[r²SCAN with HSE06 band edges] chalcopyrite BeSiAs₂, P incorporated on the Si sublattice: number of unpaired electrons in the +1 charge state = 0.00, number of unpaired electrons in the 0 charge state = 1
[HSE06 with spin–orbit coupling] Bi2O2S (space group I4/mmm): ratio of electrical conductivity to relaxation time at 900 K without doping = 0.0093 ×10¹⁸ per Ω m s
[r2SCAN meta-GGA] monoclinic Sr₁₅SnNb₈O₂₄N₈ (space group Cm): density = 5.32 g cm⁻³, decomposition energy ΔEd (compound minus competing phases) = 34 meV/atom, cohesive energy Ec = 5.96 eV per atom
[r2SCAN meta-GGA] tetragonal TiNbCu₂Si₄ (space group P4mm): G = 112 GPa, tensile modulus = 272 GPa, Poisson ratio = 0.21, density = 5.73 g cm⁻³, bulk modulus = 157 GPa, universal anisotropy index (5G_V/GR + KV/KR − 6) = 0.30
[r2SCAN meta-GGA] Sc5SiS5 (space group C2/m): compression modulus = 84 GPa
[r2SCAN meta-GGA] orthorhombic Nb₂V₅Cu₃ (space group Pmm2): magnetic moment = 0.0 μB per atom
[r²SCAN+rVV10] orthorhombic BaHgSnS₄ (space group Pnn2): avg. Bader charge (Ba) = 1.54 e, avg. Bader charge (Hg) = 0.58 e, avg. Bader charge (Sn) = 1.59 e, avg. Bader charge (S) = -0.93 e
[r2SCAN meta-GGA] monoclinic Sc₆AsP₃S₂ (space group C2/m): reflectance at a wavelength of 450 nm = 36 %, reflectance at a wavelength of 550 nm = 32 %, reflectance at a wavelength of 633 nm = 30 %, reflectance at a wavelength of 650 nm = 30 %
[r2SCAN meta-GGA] tetragonal Fe₄Ni₁₅Sn (space group P4/mmm): N_3d(EF) of Fe in states/(eV·Fe atom) = 0.23, N_3d(EF) of Ni in states/(eV·Ni atom) = 0.59, N_5s(EF) of Sn in states/(eV·Sn atom) = 0.040, N_5p(EF) of Sn in states/(eV·Sn atom) = 0.19
[r2SCAN meta-GGA] monoclinic Li₄PaS₄ (space group C2/m): magnetic moment = 0.0 μB per atom
[r2SCAN meta-GGA] Rb2RhF6 (space group P-3m1): TN = 3.9 K, mean-field ordering temperature = 8.2 K, θCW = -6.0 K, energy width of the spin-wave spectrum = 4.5 meV, max. magnon speed = 2.7 km/s, slowest magnon speed = 0.93 km/s
[r²SCAN+rVV10] orthorhombic K₃SnIrCl₈ (space group Pmn2₁): G = 9.4 GPa, tensile modulus = 24.2 GPa, Poisson ratio = 0.29, density = 3.44 g cm⁻³, bulk modulus = 19.1 GPa, universal anisotropy index (5G_V/GR + KV/KR − 6) = 0.23
[r2SCAN meta-GGA] orthorhombic Ti₃CuO (space group Cmcm): electron-phonon coupling parameter λep = 0.58, relative contribution of the three lowest phonon branches to λ = 38 %, superconducting transition temperature = 2.3 K, superconducting critical temperature Tc (anisotropic calculation) = 2.7 K, Tc^McMillan = 2.8 K, Tc^AD = 2.9 K
[r2SCAN meta-GGA] orthorhombic Ba₆Ge₅N₂ (space group Pmmn): compression modulus = 40 GPa
[r2SCAN meta-GGA] orthorhombic CaIrIn₂ (space group Pnma): N(EF) including spin-orbit coupling = 0.30 per eV per atom
[r²SCAN+rVV10] Tl4Er3ScS8 (space group R-3m) (remark: 4f levels left out): formation energy relative to the convex hull = 6 meV/atom, density = 6.84 g cm⁻³, formation energy per atom including spin-orbit coupling = -1.666 eV per atom
[r²SCAN+rVV10] orthorhombic LaBiTe (space group Pnma): electron effective mass = 0.46 m₀
[r2SCAN meta-GGA] Nb3Ga2 (space group P4/mbm): critical temperature Tc (Coulomb pseudopotential μ* = 0.10) = 0.00 K, critical temperature Tc (Coulomb pseudopotential μ* = 0.16) = 0.00 K
[r²SCAN+rVV10] trigonal Sc₂Ge₂S₅ (space group P3̄m1): compression modulus = 46 GPa
[r²SCAN+rVV10] Ti2Te3 (space group P21/m), (100) surface, ending in Te over Ti: magnetic moment within the atomic spheres of the uppermost Ti atoms = 0.60 μ_B
[HSE06 hybrid DFT] CrPb2 (space group I4/mmm) (remark: not the ground state; doubtful: it relaxed to a cell whose proportions differ from the given one's by over 8%): lowest q = 0 optical phonon frequency ν_opt (minus sign if imaginary) = 49.12 cm^-1
[r2SCAN meta-GGA] monoclinic PbZnP₂O₇ (space group P2₁/c): EFG Vzz (Pb) = -12.4 ×10²¹ V/m², asymmetry parameter of the electric field gradient at Pb = 0.75, EFG Vzz (Zn) = 5.52 ×10²¹ V/m², asymmetry parameter of the electric field gradient at Zn = 0.17, abs(CQ) for Zn = 16.3 MHz, highest nuclear quadrupole resonance frequency of zinc = 4.86 MHz
[r2SCAN meta-GGA] monoclinic Y₅In (space group Cm): number of interstitial electrons per formula unit = 0.26
[r²SCAN+rVV10] tetragonal Ca₂LaInN (space group P4/mmm): G = 38.8 GPa, tensile modulus = 95.8 GPa, Poisson ratio = 0.23, density = 4.67 g cm⁻³, bulk modulus = 59.3 GPa, universal anisotropy index (5G_V/GR + KV/KR − 6) = 0.16